Computed values

[r2SCAN] InTa4C2As in P-6m2, No. 187: energy above hull (E_hull) = 69 meV per atom, atomization energy per atom = 7.09 eV per atom, density of states at the Fermi level = 0.39 per eV per atom, γ_band = 7.36 mJ/(mol K²), ρ_calc = 13.05 g/cm3, E_form (SOC) = -0.552 eV per atom
[r2SCAN] PtTaTi2 in P4_2/mmc, No. 131: energy above hull (E_hull) = 0.0 meV per atom, atomization energy per atom = 6.40 eV per atom, density of states at the Fermi level = 0.67 per eV per atom, γ_band = 6.28 mJ/(mol K²), ρ_calc = 11.98 g/cm3, E_form (SOC) = -0.657 eV per atom
[PBEsol+DMFT] MgZrPd2 in Fm-3m: electronic specific heat coefficient = 5.540 mJ/(mol K²)
[PBEsol+DMFT] AgCu3Ni4Co4Al4 in Immm, No. 71: electronic specific heat coefficient = 71.01 mJ/(mol K²)
[r2SCAN] InZnP in R-3m, No. 166: energy above hull (E_hull) = 105 meV per atom, atomization energy per atom = 2.57 eV per atom, density of states at the Fermi level = 0.19 per eV per atom, γ_band = 1.32 mJ/(mol K²), ρ_calc = 5.58 g/cm3
[r2SCAN] NiSn with In on 5 of 10 Sn sites (remark: it fails the test of stability): relative formation volume = -8.42 %, enthalpy of formation = -0.168 eV/atom, formation energy relative to competing phases = 0.081 eV/atom
[r2SCAN] InNi2La in Pmma, No. 51: energy above hull (E_hull) = 4 meV per atom, atomization energy per atom = 4.33 eV per atom, density of states at the Fermi level = 0.51 per eV per atom, γ_band = 4.84 mJ/(mol K²), ρ_calc = 7.97 g/cm3
[r2SCAN] RuPd12Pt3 in P4/mmm: energy above hull (E_hull) = 40 meV per atom, atomization energy per atom = 4.51 eV per atom, density of states at the Fermi level = 1.31 per eV per atom, γ_band = 49.6 mJ/(mol K²), ρ_calc = 13.58 g/cm3, E_form (SOC) = 0.015 eV per atom
[r2SCAN] AlPt2Sc4 in R-3m, No. 166: energy above hull (E_hull) = 63 meV per atom, atomization energy per atom = 5.38 eV per atom, density of states at the Fermi level = 0.65 per eV per atom, γ_band = 10.71 mJ/(mol K²), ρ_calc = 7.13 g/cm3, E_form (SOC) = -0.943 eV per atom
[PBEsol+DMFT] PdZrSi in P-62m, No. 189: electronic specific heat coefficient = 2.115 mJ/(mol K²)
[r2SCAN] Ir5MoV4 in P4/mmm, No. 123: energy above hull (E_hull) = 46 meV per atom, atomization energy per atom = 6.50 eV per atom, density of states at the Fermi level = 0.76 per eV per atom, γ_band = 17.9 mJ/(mol K²), ρ_calc = 15.01 g/cm3, E_form (SOC) = -0.508 eV per atom
[PET-MAD, harmonic, on a structure that the potential relaxed and DFT didn't] Ca3SiSe5 in P2_1/m, No. 11: upper edge divided by lower edge of the lowest-frequency gap in the phonon spectrum computed with a machine-learning force field (1 without a gap) = 1.26, MLIP zero-point energy E_ZPE = 31.7 meV per atom, MLIP vibrational entropy S_vib at 298 K = 316.8 J/(mol K)